Simulation summary

crystal; space group; method; result
Ca8Rh3Pd2; Cmmm; DFT (r2SCAN); volume of the unit cell (26 atoms) 667.9 Å³
Ti2WSn; P4/mmm; DFT (r2SCAN); "cell volume V (Z = 1) 68.16 Å³; volume per atom 17.04 Å³"
cubic zirconium monoxide; -; hybrid DFT (HSE06); volume of the unit cell (8 atoms) 93.92 Å³
K2TeSe; P3m1; r2SCAN+rVV10; "cell volume V 150.2 Å³; number of formula units Z 1"
SrSc2S4; Cmcm; DFT (PBEsol); volume of the conventional unit cell (28 atoms) 588.2 Å³
K2O2 (potassium peroxide); Cmce; r2SCAN+D4; "volume of the conventional unit cell 298.1 Å³; number of formula units Z 4"
Co2B (dicobalt boride); I4/mcm; MS1; "unit-cell volume 102.9 Å³; number of atoms in the cell 12"
Ir3InAl2; P4/mmm; hybrid DFT (HSE06); "cell volume V 86.67 Å³; number of atoms in the cell 6"
CdAg2TiS4; I-4; OFR2; unit cell volume (Z = 2) 364.3 Å³
Zn4InMnO7; P63/mmc; PBE+U; unit cell volume (26 atoms) 323.7 Å³
NbW2GeSi5; Cm; DFT (PBEsol); "unit cell volume 251.3 Å³; number of atoms in the cell 18; volume per atom 13.96 Å³"
AgAl5; Pmmm; DFT (r2SCAN); "unit cell volume (Z = 1) 97.35 Å³; volume per atom 16.22 Å³"
beta-silicon nitride; -; PET-MAD-S 1.6 (machine-learned potential); cell volume (Z = 2) 145.5 Å³
Ba2SrZr3O9; P-3m1; DFT (PBE); "unit cell volume 224.8 Å³; number of atoms in the cell 15; volume per atom 14.99 Å³"
TiCr2Pt9; P4/mmm; DFT (r2SCAN); unit-cell volume (12 atoms) 178.9 Å³
CsLaCdTe3; Cmcm; DFT (PBE); unit-cell volume (24 atoms) 1005 Å³
LiZr3C2O2; R-3m; DFT (r2SCAN); "cell volume V (hexagonal axes, Z = 3) 288.5 Å³; volume per atom 12.02 Å³"
Cs4GaBr7; C2; r2SCAN+rVV10; unit cell volume (24 atoms) 973.7 Å³
TiS2 (titanium disulfide); P63mc; r2SCAN+D3(BJ); "volume of the conventional unit cell (6 atoms) 116.5 Å³; volume per atom 19.42 Å³"
MgTiPdIn; P4mm; vdW-DF; volume of the unit cell (4 atoms) 77.54 Å³
LaSeF (lanthanum fluoride selenide); Pnma; r2SCAN+rVV10; "cell volume (Z = 4) 301.4 Å³; volume per atom 25.12 Å³"
BiSb2AsSeTe5; Cm; r2SCAN+D3(BJ); unit cell volume (20 atoms) 626.7 Å³
CaCoF4; Cmmm; PBEsol+U; cell volume V (12 atoms) 161.0 Å³
cubic BaF2; Fm-3m; PBEsol, at 300 K with vibrations, on the crystal relaxed again in that; unit-cell volume (12 atoms) 235.9 Å³
wurtzite cadmium selenide; P63mc; r2SCAN+D3(BJ); "cell volume 113.6 Å³; number of formula units Z 2"
Ag10SiGe; Imm2; PET-OMat-S (machine-learned potential); "conventional cell volume 420.1 Å³; number of formula units Z 2"
HfSnS2Se2; Imm2; PET-OMAD-S (machine-learned potential); "unit-cell volume 579.7 Å³; number of atoms in the cell 24"
Sc6IrRu3Tl2; I4mm; PET-OMat-S (machine-learned potential); "volume of the conventional unit cell 452.2 Å³; number of formula units Z 2"
LiCuO2; Fd-3m; hybrid DFT (HSE06); "unit cell volume (Z = 16) 542.7 Å³; volume per atom 8.480 Å³"
Zn3Se3·8H2O; Imm2; r2SCAN+rVV10; "unit cell volume (60 atoms) 708.6 Å³; volume per atom 11.81 Å³"
ZnS (zinc sulfide); Pnma; rev-vdW-DF2; unit cell volume (8 atoms) 166.8 Å³
RaSrPt2; P-6m2; DFT (r2SCAN); "volume of the conventional unit cell (Z = 1) 119.9 Å³; volume per atom 29.97 Å³"